Calculated properties

According to WC, Pd3Rh (Cmmm) has a density of states within about 0.2 eV of the Fermi energy of 1.833 states/eV per atom and an average band velocity magnitude at E_F of 2.706 10⁵ m/s. At the DFT-r2SCAN level, As2In5N3 (R-3m) shows a density of states within about 0.2 eV of the Fermi energy of 0.246 states/eV per atom. At the BEEF-vdW level, AuCa (Cmcm) (remark: doubtful: it relaxed to a cell whose proportions differ from the given one's by over 8%) shows a density of states within about 0.2 eV of the Fermi energy of 0.525 states/eV per atom and an average band velocity magnitude at E_F of 5.330 10⁵ m/s. At the MS-PBEl level, NbNiGe (P4/nmm) shows a density of states within about 0.2 eV of the Fermi energy of 0.837 states/eV per atom.